SCAN+rVV10 predicts that monoclinic C18H12 (C2/c) has a conduction-band effective mass of 1.33 m0.

r2SCAN+U predicts that monoclinic Fe2O(AsO4) (P21/c) has a transport spin polarization for the optimal current direction of 0.00 %, a largest altermagnetic splitting between spin-up and spin-down bands of 0.00 eV, an average altermagnetic spin splitting of 0.000 eV and an energy of the lowest non-altermagnetic order relative to the lowest altermagnetic order of -11.0 meV per magnetic atom.

r2SCAN with spin–orbit coupling predicts that orthorhombic tungsten manganese boride (WMnB) (Pnma) has a Mn orbital magnetic moment (spin quantization axis along b) of 0.061 μB, a W orbital moment for magnetization along the c axis of -0.001 μB and a Mn orbital moment for magnetization along the c axis of 0.056 μB.

r2SCAN with HSE06 band edges predicts that interstitial Ge in orthorhombic ordered Sn0.5Ge0.5O2 (Cmmm) (in the growth that favours it most) (remark: further charges may be stable) has a defect formation energy E^f for a mid-gap Fermi level of 0.48 eV.

r2SCAN+rVV10 gives trigonal calcium hafnium chloride (CaHfCl6) (P-31c) a K/μ of 2.11, a longitudinal sound velocity of 2.67 km/s, a sound velocity v_T (shear mode) of 1.44 km/s, a Debye sound velocity v_D of 1.61 km/s, a Debye characteristic temperature of 158 K and a κ_min of 0.33 W/(m·K).

r2SCAN+U predicts that BiMgCo3O8 (R-3m) has an energy above the convex hull of 86 meV/atom, a density ρ of 6.13 g/cm^3 and a heat of formation with spin-orbit effects included of -1.347 eV per atom.

r2SCAN+U gives Y2NiRhO6 (P21/c) a √⟨u_a²⟩ of Y at 298 K of 0.071 Å, an RMS atomic displacement (Y, b axis, 298 K) of 0.062 Å, an rms thermal displacement of Y atoms parallel to c at 298 K of 0.073 Å, a √⟨u_a²⟩ of Ni at 298 K of 0.066 Å, an RMS atomic displacement (Ni, b axis, 298 K) of 0.063 Å and an rms thermal displacement of Ni atoms parallel to c at 298 K of 0.062 Å.

r²SCAN gives orthorhombic intermetallic Rh2CuSn2 (Pmma) a mean atomic volume of 17 Å³ per atom.

GGA-PBEsol predicts that LuScCu2O4 (P-3m1) has a static relative permittivity of 13.

As measured, PdSe2 (orthorhombic, Pbca) has a band gap of 0.4 eV (polycrystal, thermal gap, p-type). GGA-PBEsol gives pyrite-type palladium diselenide a theoretical energy band gap of 0.0 eV.

Experimentally, Al2O3 (sapphire, R-3c) has a refractive index of 1.76 (single crystal, at 1000 nm, in the basal plane). r2SCAN shifted to the HSE06 gap predicts that monoclinic aluminum(III) oxide (Al2O3) (P21/c) has an index of refraction for b-polarized light (589 nm) of 1.69, a principal refractive index at 589 nm (50° from a) of 1.69 and a n (λ = 589 nm, E at 34° to c) of 1.70.

r²SCAN gives HoRu2SiC (Cmcm) a Ho 5d orbital occupancy per atom of 2.0, a Ru 4d orbital occupancy per atom of 7.3, an occupied Ru 4d band centre relative to E_F of -3.07 eV, a Si 3p orbital occupancy per atom of 2.8, an occupied Si 3p band centre relative to E_F of -3.78 eV and a C 2p orbital occupancy per atom of 3.0.

GGA-PBEsol gives tetragonal magnesium hafnium nitride (MgHfN2) (I-42d) a frequency of the lowest Γ-point optical mode (negative values denote imaginary frequencies) of 157.2 cm-1, a one-third of the trace of the high-frequency dielectric tensor of 5.835, a direction-averaged n(0) of 2.416 and an optical birefringence (extraordinary minus ordinary) of 0.103.

r²SCAN predicts that monoclinic Ba2InSbP (P21/m) (at 1 GPa) has a DOS near E_F (about ±0.2 eV) of 0.456 states/eV per atom.

r²SCAN gives monoclinic ordered Y3CTe1.5Se0.5 (C2/m) a worst-axis ρ_0λ of 58.7 ×10⁻¹⁶ Ω m².

r2SCAN+rVV10 gives triclinic RhPS4 (P-1) a C24 of 4.5 GPa, a C25 of -0.3 GPa, a C26 of -2.8 GPa, a C34 of 2.4 GPa, a C35 of 3.7 GPa and a C36 of 0.7 GPa.